First-principles data

Ni₂Se₂Tl (space group I4/mmm) by PET-OMat-S (machine-learned potential) (remark: doubtful: it relaxed to a cell whose proportions differ from the given one's by over 8%) => unit-cell volume (10 atoms) 202.9 Å³, volume per atom 20.29 Å³
half-Heusler BiCoZr by DFT-PBEsol => unit-cell volume 231.5 Å³, number of formula units Z 4
KNa2P (space group Fm-3m) by PET-OMat-S (machine-learned potential) => unit-cell volume (16 atoms) 384.1 Å³
Mg₃Nb₂O₈ (space group I4₁/a) by DFT-HSE06 => unit-cell volume 1175 Å³, number of formula units Z 8, volume per atom 11.30 Å³
Al₂Ir (space group Immm) by r²SCAN-L => unit-cell volume 84.36 Å³, number of atoms in the cell 6, volume per atom 14.06 Å³
S₂SeTe₃Zn₆ (space group Cm) by PET-MAD-S 1.6 (machine-learned potential) => unit-cell volume (24 atoms) 587.6 Å³, volume per atom 24.48 Å³
zircon-type CeO₄V by r²SCAN+D3 => unit-cell volume 349.4 Å³, number of atoms in the cell 24
AlCNb₂ MAX phase (space group P6₃/mmc) by PET-OMat-S (machine-learned potential) => unit-cell volume (Z = 2) 118.6 Å³
CoCuFePb (space group F-43m) by EAM (force field) => unit-cell volume 252.7 Å³, number of atoms in the cell 16, volume per atom 15.80 Å³
In₆SSe₃ (space group Pm) by N12 => unit-cell volume 261.4 Å³, number of atoms in the cell 10, volume per atom 26.14 Å³
MgZrAg (space group P4/nmm) by DFT-r2SCAN => unit-cell volume (6 atoms) 122.3 Å³
Al₅As₄GaN₂ (space group Cm) by DFT-PBEsol => unit-cell volume 437.3 Å³, number of formula units Z 2
AgAu₃In₂Sn₃ (space group P3m1) by DFT-PBEsol => unit-cell volume (9 atoms) 208.4 Å³, volume per atom 23.15 Å³
BeLa₃S₄Te₃Ti (space group P6₃) by DFT-r2SCAN => unit-cell volume (Z = 2) 622.3 Å³
In₂SSn₂Te₄ (space group P-3m1) by rVV10 => unit-cell volume 282.2 Å³, number of formula units Z 1
BMgN₃Sr₂ (space group P4/mmm) by rSCAN => unit-cell volume 111.1 Å³, number of atoms in the cell 7
Ga₂GeP₄Zn (space group P-42m) by DFT-r2SCAN => unit-cell volume (8 atoms) 160.5 Å³
AgAl₂PtTi₂ (space group P-6m2) by PET-OMat-S (machine-learned potential) => unit-cell volume 95.77 Å³, number of formula units Z 1
Sc2CuNi5Ge (space group Cm) by SevenNet-0 (machine-learned potential) => unit-cell volume 246.8 Å³, number of formula units Z 2, volume per atom 13.71 Å³
CdHgPb₂S₃Se (space group Pm) by DFT-PBEsol => unit-cell volume (8 atoms) 235.7 Å³
Ni₂SbSn₂ (space group P2₁/m) by PET-OMat-S (machine-learned potential) => unit-cell volume 194.4 Å³, number of formula units Z 2
Au₂Ca₅Sb (space group I4/mcm) by DFT-r2SCAN => unit-cell volume (32 atoms) 923.2 Å³
OsGaTl (space group I4mm) by DFT-r2SCAN => unit-cell volume (6 atoms) 107.4 Å³, volume per atom 17.89 Å³
Bi₂Pd₃Se₂ (space group R-3m) by DFT-PBEsol => unit-cell volume (hexagonal axes) 438.0 Å³, number of formula units Z 3
GaMg₃₁P₃₂Ru₃₂ (space group Cm) by DFT-r2SCAN => unit-cell volume (Z = 2) 2797 Å³
zincblende AsGa by GFN1-xTB (tight binding) => unit-cell volume (Z = 4) 192.8 Å³
S₄Tm₂Zn (space group Pnma) by RPBE => unit-cell volume (28 atoms) 678.4 Å³
Mg₅O₆Zn (space group Cmmm) by SevenNet-0 (machine-learned potential) => unit-cell volume (Z = 2) 233.5 Å³
GaW (space group C2/m) by DFT-r2SCAN => unit-cell volume 2482 Å³, number of formula units Z 68
Ta3V3SiGe2 (space group P-62m) by SevenNet-l3i5 (machine-learned potential) => unit-cell volume (Z = 1) 136.2 Å³, volume per atom 15.13 Å³
O₆SiSn₂Zr (space group R3) by r²SCAN+rVV10 => unit-cell volume (hexagonal axes) 457.4 Å³, number of formula units Z 3, volume per atom 15.25 Å³
CrNiTe₂ (space group P2₁/c) by r²SCAN+rVV10 => unit-cell volume (Z = 4) 354.9 Å³, volume per atom 22.18 Å³